Calculated properties

Calculations on NaBH<sub>4</sub> (space group Cmcm) with PET-MAD-S 1.6 (machine-learned potential) yield a unit cell volume of 235.1 Å³, a number of atoms in the cell of 24 and a volume per atom of 9.796 Å³. Calculations on Si<sub>2</sub>H<sub>4</sub>O<sub>2</sub>SSe (space group Pc) with r²SCAN+D3(BJ) yield a volume of the unit cell (Z = 2) of 281.1 Å³. With rVV10, we obtain for Bi3SbS4Te2 (space group Cm) a unit cell volume of 582.7 Å³, a number of atoms in the cell of 20 and a volume per atom of 29.14 Å³. With HSE, we obtain for Sr<sub>2</sub>SnO<sub>4</sub> (space group Cmce) a unit cell volume of 414.7 Å³ and a number of formula units Z of 4. With r²SCAN, we obtain for AgInSe2 (space group Pmn21) a cell volume V (Z = 2) of 227.1 Å³. Calculations on RbTl<sub>2</sub>InBr<sub>4</sub> (space group P2/m) with r²SCAN+rVV10 yield a unit cell volume of 294.1 Å³ and a number of formula units Z of 1. Calculations on Cu<sub>3</sub>Zn (space group I4/mmm) with GGA-PBEsol yield a conventional cell volume (Z = 2) of 94.20 Å³. With r²SCAN, we obtain for FeIr2Ga4 (space group C2/m) a unit cell volume (Z = 2) of 208.7 Å³. With r²SCAN, we obtain for Pt<sub>8</sub>Al<sub>2</sub>Sb (space group C2/m) a unit cell volume (22 atoms) of 346.1 Å³. Calculations on VO<sub>2</sub> (space group Pnma) with MACE-MPA-0 (machine-learned potential) (remark: doubtful: it relaxed to a cell whose proportions differ from the given one's by over 8%) yield a cell volume (Z = 4) of 199.4 Å³. Calculations on CoSb3 (space group Im-3) with rev-vdW-DF2 yield a cell volume (Z = 8) of 748.5 Å³. With BEEF-vdW, we obtain for NdN (space group Fm-3m) a unit cell volume of 138.8 Å³, a number of formula units Z of 4 and a volume per atom of 17.35 Å³. Calculations on ZnCdSnO3 (space group P4mm) with rev-vdW-DF2 yield a unit-cell volume of 192.1 Å³ and a number of atoms in the cell of 12. Calculations on Ti<sub>2</sub>MoCu (space group P4/mmm) with r²SCAN yield a volume of the conventional unit cell of 60.28 Å³ and a number of formula units Z of 1. With r²SCAN, we obtain for Y<sub>2</sub>Bi<sub>12</sub>ScIrO<sub>24</sub> (space group R-3) a unit cell volume (hexagonal axes) of 1998 Å³ and a number of formula units Z of 3. Calculations on BaCaSn<sub>2</sub>O<sub>6</sub> (space group P4/mmm) with GGA-PBEsol yield a conventional cell volume of 135.1 Å³ and a number of formula units Z of 1. With GGA-PBEsol, we obtain for Ti4PbN2 (space group Cmcm) a unit cell volume (Z = 4) of 371.7 Å³. Calculations on AgMgZnF<sub>7</sub> (space group P1) with r²SCAN yield a unit cell volume of 153.2 Å³ and a number of formula units Z of 1. With r²SCAN, we obtain for Rb6U2Mo4O21 (space group P-1) a cell volume V of 1193 Å³, a number of atoms in the cell of 66 and a volume per atom of 18.08 Å³. Calculations on RbPt4P (space group P-1) with r²SCAN yield a volume of the unit cell (12 atoms) of 323.5 Å³. With HSE, we obtain for Ti<sub>2</sub>Co<sub>3</sub>NiAl<sub>10</sub> (space group Amm2) a volume of the unit cell (Z = 2) of 431.4 Å³. Calculations on ZrTe<sub>2</sub>S (space group P2<sub>1</sub>/m) with rVV10 yield a unit cell volume of 214.0 Å³ and a number of atoms in the cell of 8. Calculations on SrLi<sub>2</sub>SiTe<sub>4</sub> (space group I-42m) with PET-OMAD-S (machine-learned potential) yield a unit cell volume (16 atoms) of 464.1 Å³ and a volume per atom of 29.00 Å³. With GGA-PBEsol, we obtain for Nb3CoAl3Ge2 (space group P-62m) a conventional cell volume of 134.5 Å³ and a number of formula units Z of 1. With r²SCANh, we obtain for orthorhombic CaZrO<sub>3</sub> a unit-cell volume of 256.6 Å³ and a number of atoms in the cell of 20. With GGA-PBE, we obtain for WP (space group P-6m2) a unit cell volume of 29.52 Å³, a number of atoms in the cell of 2 and a volume per atom of 14.76 Å³. With r²SCAN, we obtain for NaInSe<sub>2</sub> (space group R3m) a cell volume V (hexagonal axes, 12 atoms) of 293.8 Å³. With MACE-MPA-0 (machine-learned potential), we obtain for CsNaNb<sub>2</sub>O<sub>6</sub> (space group P4/mmm) a unit cell volume of 137.1 Å³ and a number of atoms in the cell of 10. With SevenNet-l3i5 (machine-learned potential), we obtain for Ti<sub>3</sub>VMo<sub>4</sub>Pd<sub>4</sub> (space group I4mm) a unit cell volume of 374.7 Å³ and a number of atoms in the cell of 24. Calculations on Ni3(PO4)(P2O7) (space group P21/c) with HSE yield a cell volume (Z = 4) of 795.6 Å³. With GGA-PBEsol, we obtain for B4PAsSb2 (space group Pmm2) a unit-cell volume (Z = 1) of 120.3 Å³. With r²SCAN, we obtain for CsOsO<sub>3</sub>N (space group Pnma) a cell volume V of 495.4 Å³ and a number of atoms in the cell of 24.